DFT results

HfZr4C4 (space group I4/m) was studied in r2SCAN, where its elastic constant C$_{11}$ equals 381 GPa, its elastic constant C$_{12}$ equals 86.6 GPa, its elastic constant C$_{13}$ equals 91.8 GPa, its elastic constant C$_{33}$ equals 421 GPa, its elastic constant C$_{44}$ equals 130 GPa and its elastic constant C$_{66}$ equals 144 GPa.

Ba3Hf2S7 (space group Cmmm) was studied in r²SCAN+rVV10, where its monolayer ionization potential equals 4.59 eV, its electron affinity of the monolayer equals 3.56 eV, its monolayer thickness excluding van der Waals radii equals 10.14 Å, its centre-to-centre layer separation in the crystal equals 12.65 Å and its closest interlayer contact distance equals 3.56 Å.

Within r2SCAN, Ce2IrPdGe4 (space group Amm2) is found to have an atomic volume of 20.5 Å³ per atom.

Ni$_{7}$Zn$_{2}$Ga$_{3}$ (space group Fmmm, no. 69) was studied in r2SCAN, where its atomic volume equals 11.5 Å³ per atom.

Within r2SCAN, Ca$_{2}$Ni$_{2}$Al (space group Immm, no. 71) (remark: metallic, and in good metals electrons carry most of the heat) is found to have a Pugh's ductility index (B/G) of 1.82, a v$_{l}$ of 5.06 km/s, a speed of sound (transverse waves) of 2.85 km/s, an average sound velocity of 3.17 km/s, a Debye characteristic temperature of 349 K and a lower limit of lattice thermal conductivity of 0.82 W/m·K.

Within r2SCAN, VPd$_{5}$Al (space group P4/mmm, no. 123) is found to have a NN Pd–Al separation of 2.49 Å, a closest Pd–Pd contact distance of 2.73 Å and a NN V–Pd separation of 2.73 Å.

Within r²SCAN+U, olivine CoPO$_{4}$ is found to have a vibrational free energy at 50 K of 90 meV per atom, a vibrational free energy at 100 K of 89 meV per atom, a vibrational free energy at 200 K of 82 meV per atom, a vibrational free energy at 298 K of 70 meV per atom, a vibrational free energy at 600 K of -1 meV per atom and a vibrational free energy at 1000 K of -146 meV per atom.

CsCuSe (space group Cmcm) (-1.2% uniaxial strain along [100]) was studied in LDA, where its strain energy per atom equals 0.330 meV per atom and its tension-positive uniaxial stress equals -0.260 GPa.

Sn on Bi's site in alpha-Bi2O2(SeO3) (space group Aem2) (site 4c at 0.38 0.25 0.47, in the growth that favours it most) was studied in r²SCAN+rVV10 with HSE06 band edges, where its defect formation energy of the 0 charge state for E$_{F}$ at the valence band edge equals 2.20 eV and its defect formation energy of the -1 charge state for E$_{F}$ at the valence band edge equals 3.91 eV.

Ti$_{10}$Sb$_{6}$P (space group P$\bar{3}$1m, no. 162) was studied in r2SCAN, where its color coordinate L* equals 74, its CIELAB a* equals 1, its b* coordinate in CIELAB colour space equals 6 and its metric chroma C*$_{ab}$ equals 6.

Within r2SCAN, LaTa$_{3}$O$_{9}$ (space group P2$_{1}$/m, no. 11) is found to have an E$_{hull}$ of 0.0 meV per atom, a crystal binding energy relative to isolated atoms of 7.42 eV per atom, a density ρ of 8.01 g cm⁻³ and an E$_{form}$ (SOC) of -3.312 eV per atom.

Within r2SCAN, LiIO$_{4}$ (space group P2$_{1}$/c, no. 14) is found to have a NN I–O separation of 1.77 Å and a NN Li–O separation of 2.00 Å.

Within r2SCAN, La$_{2}$Ni$_{4}$AgGe$_{3}$ (space group P$\bar{4}$m2, no. 115) is found to have an average Bader charge of La of 1.56 e, an average Bader charge of Ni of -0.37 e, an average Bader charge of Ag of -0.34 e and an average Bader charge of Ge of -0.44 e.

Within r2SCAN, Sb-121 Moessbauer spectrometry of Ti$_{4}$C$_{2}$SbSe (space group P$\bar{6}$m2, no. 187) is found to have a Sb IS vs. InSb of -0.12 mm/s, a nuclear quadrupole coupling constant of antimony of 11.35 mm/s, a principal EFG component V$_{zz}$ at the Sb site of -25.9 ×10²¹ V/m² and a Sb quadrupolar asymmetry parameter η$_{Q}$ of 0.00.

BaAu$_{2}$ (space group P6/mmm, no. 191) was studied in r2SCAN, where its electrical resistivity at 300 K equals 19.0 μΩ cm.

Within r²SCAN+rVV10, the La(111)/rock salt-type CaO(110) interface (remark: this method failed a lab check: a work of adhesion's change between two substrates) is found to have a reversible work per unit area to separate the interface into two free surfaces of 1.64 J m⁻², a work of adhesion (lesser of the work of separation and twice the metal surface energy) of 1.64 J m⁻² and a contact angle of 22 degrees.